r²SCAN gives the point defect V_O⁰ in Gd7O12 (#148) (18f (0.04, 0.22, 0.4), under oxygen-rich growth conditions) a unrelaxed formation energy of 2.03 eV and a change of net moment of 2 μB.

r²SCAN predicts that PaRhIn5 (#123) has a field gradient Vzz (Rh) of -1.63 ×10²¹ V/m² and a field gradient's asymmetry (Rh) of 0.00.

r²SCAN gives TiRhCu (#62) an interband ε2 (0.5 eV) of 62, an interband ε2 (0.75 eV) of 43, an interband ε2 (1 eV) of 41, an interband ε2 (1.25 eV) of 34, an interband ε2 (1.5 eV) of 26 and an interband ε2 (2 eV) of 25.

r²SCAN gives Cs2MgI3Cl (#71) (remark: doubtful) a hole mass (harmonic mean over directions) of 4.231 m_e.

r²SCAN+U predicts that CoTaO4 (#13) has a shear modulus of 105 GPa, a Young's modulus of 275 GPa, a Poisson ratio of 0.31, a density of 8.37 g/cm³, a hydrostatic bulk modulus of 230 GPa and a universal anisotropy index of 0.51.

r²SCAN predicts that Hf2Fe2CoRhAl2 (#115) has an energy above hull of 81 meV/atom, a cohesive energy of 5.44 eV/atom, a density of 10.27 g/cm³ and a formation energy with spin-orbit coupling of -0.519 eV/atom.

r²SCAN gives ScTi2N2 (#12) a density of 4.59 g/cm³, an energy above competing phases of 90 meV/atom, a cohesive energy of 6.25 eV/atom and a states at Fermi level of 0.48 per eV per atom.

r²SCAN with HSE06 band edges gives S on F's site in AgBiF4 (P4/mmm) (in the growth that favours it most) a formation energy with Fermi level at valence band top (charge 0) of 3.28 eV and a formation energy with Fermi level at valence band top (charge -1) of 5.13 eV.

r²SCAN gives the point defect Pd_Zr in non-crystalline ZrO (atomic ratio Zr:O = 33.3:66.7) (mean of the sampled sites, Fermi energy at the valence band edge, μ_Pd from fcc Pd, μ_Zr from ω-Zr) (remark: the same calculation in HSE06 failed its lab check; a learned potential made the glass) a formation energy (charge +1) of 10.39 eV, a formation energy (charge 0) of 10.71 eV, a formation energy (charge -1) of 11.96 eV, a formation energy (charge -2) of 13.48 eV, a formation energy (charge -3) of 16.46 eV and a formation energy (charge -4) of 19.29 eV.

r²SCAN predicts that BaInPb (#194) has a volume of 35.9 Å³ per atom.

r²SCAN predicts that HfPt2Zn (Pmmn) (remark: metallic, and in good metals electrons carry most of the heat) has a bulk over shear modulus of 3.13, a longitudinal sound speed of 4.15 km/s, a transverse sound speed of 1.96 km/s, a mean sound speed of 2.21 km/s, a Debye temperature of 261 K and a minimum lattice thermal conductivity of 0.71 W/(m K).

r²SCAN+rVV10 gives Ba2Sr4As3O2 (#139) a resistivity times mean free path along worst axis of 674 ×10⁻¹⁶ Ω m².